formula	space group	method	remark	result
TiV2	Cmmm	PBEsol	-	conventional cell volume 169.7 Å³; number of atoms in the cell 12
Pb3SiO8	Immm	r2SCAN+rVV10	-	conventional cell volume (Z = 2) 293.9 Å³
Ba2CoNbO6	C2/m	r2SCAN+U	-	conventional cell volume 550.0 Å³; number of formula units Z 4; volume per atom 13.75 Å³
Pb2ZrSnO6	P4/mmm	LDA	-	conventional cell volume 137.1 Å³; number of atoms in the cell 10
TaWGeSi3	Amm2	SevenNet-l3i5 (machine-learned potential)	-	conventional cell volume 175.2 Å³; number of formula units Z 2
YZnIn5	P4/mmm	PET-OMAD-S (machine-learned potential)	-	conventional cell volume (7 atoms) 165.1 Å³; volume per atom 23.58 Å³
CaMn2As2	P-3m1	PET-OMat-S (machine-learned potential)	not the ground state	conventional cell volume 96.85 Å³; number of atoms in the cell 5; volume per atom 19.37 Å³
Ag3Pt3Te8	R-3m	r2SCAN+rVV10	-	conventional cell volume (hexagonal axes) 1137 Å³; number of atoms in the cell 42; volume per atom 27.08 Å³
TaNbGe3As	Cm	r2SCAN	-	conventional cell volume (12 atoms) 213.6 Å³; volume per atom 17.80 Å³
BaInBi	P3m1	PBEsol	-	conventional cell volume 108.3 Å³; number of atoms in the cell 3; volume per atom 36.10 Å³
SnSiS4	C2	PBEsol	-	conventional cell volume 639.7 Å³; number of formula units Z 4; volume per atom 26.65 Å³
Zr4CN3	Pm-3m	LDA	-	conventional cell volume (8 atoms) 93.71 Å³
YScO2(O2)	P-1	r2SCAN	-	conventional cell volume (Z = 4) 279.6 Å³; volume per atom 11.65 Å³
HfSe2Cl2	P-1	PET-OMAD-S+D3(BJ) (machine-learned potential)	-	conventional cell volume (Z = 2) 228.8 Å³
Sc6HfSe8	Fm-3m	r2SCAN	-	conventional cell volume 1277 Å³; number of atoms in the cell 60
Ti3O	R-3	r2SCAN	-	conventional cell volume (hexagonal axes) 326.4 Å³; number of atoms in the cell 24